Calculated properties

Compound, Symmetry, Theory, Remark, Result
trigonal Ag3 Bi2 Ce1, "P-3m1, trigonal", GGA-PBEsol, -, unit-cell volume 141.1 Å³; number of formula units Z 1
rhombohedral Cd1 S1 Se1 Sn1, "R3m, rhombohedral", rVV10, -, conventional cell volume (hexagonal axes) 359.3 Å³; number of formula units Z 3
hexagonal C2 Li1 Ti3, "P6₃/mmc, hexagonal", r2SCAN meta-GGA, -, unit cell volume (12 atoms) 165.5 Å³
rhombohedral As1 Ni3 Zn2, "R-3m, rhombohedral", MACE-MPA-0 (machine-learned potential), -, volume of the conventional unit cell (hexagonal axes) 235.3 Å³; number of atoms in the cell 18
orthorhombic Ba1 Bi1 P1 Zn2, "F222, orthorhombic", r2SCAN meta-GGA, -, volume of the unit cell 490.0 Å³; number of formula units Z 4; volume per atom 24.50 Å³
hexagonal As1 Os1 Zr1, "P-62m, hexagonal", r2SCAN meta-GGA, -, conventional cell volume (9 atoms) 148.9 Å³
tetragonal Al4 Ga1 Sb5, "I-4m2, tetragonal", optB86b-vdW, -, volume of the unit cell (20 atoms) 593.9 Å³
tetragonal Ag1 Bi1 O1 Te1, "P4/nmm, tetragonal", r2SCAN meta-GGA, -, cell volume V (8 atoms) 169.9 Å³
monoclinic Ge1 N4 Si2, "Pm, monoclinic", MACE-MPA-0 (machine-learned potential), -, cell volume V (14 atoms) 157.3 Å³
tetragonal As1 Ca2, "I4/mmm, tetragonal", GGA-PBEsol, -, unit-cell volume 316.7 Å³; number of formula units Z 4
Ti2CdC, P63/mmc, GGA-PBEsol, -, unit cell volume 116.3 Å³; number of formula units Z 2; volume per atom 14.54 Å³
Fe5Co4Pd, P4/mmm, DFT-LDA, -, cell volume V 110.3 Å³; number of formula units Z 1
tetragonal As1 Cu4 Mg4 P3, "I4mm, tetragonal", MACE-MPA-0 (machine-learned potential), -, unit cell volume 373.6 Å³; number of formula units Z 2
Ti2NbN3, Pmmm, PET-OMat-S (machine-learned potential), -, unit cell volume (12 atoms) 121.6 Å³
orthorhombic Ge2 Ti1 Zr1, "Amm2, orthorhombic", PET-MAD-S 1.6 (machine-learned potential), -, volume of the unit cell (8 atoms) 140.2 Å³
orthorhombic B4 Fe3 Ni1, "Imm2, orthorhombic", GGA-PBEsol, -, volume of the unit cell (Z = 2) 124.3 Å³
tetragonal Pt1 Rh2 V3, "P4/mmm, tetragonal", MS-PBEl, -, conventional cell volume 81.52 Å³; number of formula units Z 1
tetragonal Ni1 Pb4 Rh1, "I422, tetragonal", PET-OMat-S (machine-learned potential), -, unit cell volume (12 atoms) 271.1 Å³; volume per atom 22.59 Å³
rhombohedral Co1 K1 Se2, "R3m, rhombohedral", DFT-LDA, -, "conventional cell volume (hexagonal axes, 12 atoms) 239.7 Å³"
trigonal Ba1 Pb2, "P-3m1, trigonal", r2SCAN+rVV10, -, unit cell volume 111.3 Å³; number of atoms in the cell 3
tetragonal Ga1 Ge3 Si6, "I-4m2, tetragonal", r2SCAN meta-GGA, -, volume of the conventional unit cell (Z = 2) 423.4 Å³
tetragonal Hf1 O6 Pb2 Ti1, "P4/mmm, tetragonal", GGA-PBE, doubtful, unit-cell volume 135.5 Å³; number of formula units Z 1
monoclinic Pb4 S2 Sn3 Te5, "Cm, monoclinic", GGA-PBEsol, -, conventional cell volume 844.0 Å³; number of atoms in the cell 28
rhombohedral N8 Sc3 Ta1 Zr4, "R-3m, rhombohedral", r2SCAN meta-GGA, -, "cell volume (hexagonal axes, Z = 3) 553.9 Å³"
tetragonal Hf4 In1 Pd5, "P4/mmm, tetragonal", r2SCAN+SOC, -, cell volume 180.9 Å³; number of atoms in the cell 10; volume per atom 18.09 Å³
orthorhombic Mg1 N2 Ti1, "Pnma, orthorhombic", GGA-PBEsol, -, unit-cell volume (16 atoms) 181.6 Å³
BiFeO3, P21, HSE06 hybrid DFT, -, cell volume V 411.0 Å³; number of formula units Z 6
rhombohedral Mg2 Se1 Te1, "R-3m, rhombohedral", PET-OMAD-S (machine-learned potential), -, cell volume V (hexagonal axes) 274.9 Å³; number of atoms in the cell 12
BaCaCd2Si2, Pmm2, RPBE, -, unit cell volume (6 atoms) 172.8 Å³; volume per atom 28.80 Å³
trigonal Br6 Na1 Rb1 U1, "P-31c, trigonal", r2SCAN+U, -, volume of the unit cell (Z = 2) 718.7 Å³; volume per atom 39.93 Å³
orthorhombic In1 Sb2 Sn1, "Cmmm, orthorhombic", GGA-PBEsol, -, cell volume V 223.5 Å³; number of atoms in the cell 8
trigonal Hg1 Pb5 Se3 Te3, "P3m1, trigonal", MACE-MPA-0 (machine-learned potential), -, unit cell volume 382.2 Å³; number of atoms in the cell 12; volume per atom 31.85 Å³